1. Cd$_{13}$Sb$_{10}$ (space group #1): r2SCAN+rVV10 total spin moment 0.00 μB/formula unit
2. K$_2$Cr$_2$VS$_6$ (space group #12): DFT-r2SCAN total spin moment 7.00 μB/formula unit
3. La-Tb-Ag compound La2TbAg (space group Imm2): DFT-HSE06 (remark: not the ground state) total spin moment 6.49 μB/formula unit
4. ScSn$_3$ (space group #63): DFT-PBEsol total spin moment 0.00 μB/formula unit
5. NiSiTe (space group #216): DFT-r2SCAN total spin moment 0.00 μB/formula unit
6. BaSr$_2$O$_3$ (space group #71): r2SCAN+rVV10 total spin moment 0.00 μB/formula unit
7. CoNiIr$_2$ (space group #123): DFT-r2SCAN (remark: another spin order may be lower) total spin moment 3.86 μB/formula unit
8. RbBaPO$_4$ (space group #62): r2SCAN+rVV10 total spin moment 0.00 μB/formula unit